DFT results

a-AlYOx (Al:Y = 80:20) was studied in r2SCAN+rVV10 (remark: a learned potential made the glass), where its Cahill minimum lattice thermal conductivity at 300 K equals 1.2 W/mK, its κ_min (Cahill-Pohl, high-T limit) equals 1.5 W/mK, its v_L equals 6.80 km s⁻¹ and its shear-wave velocity V_S equals 3.71 km s⁻¹.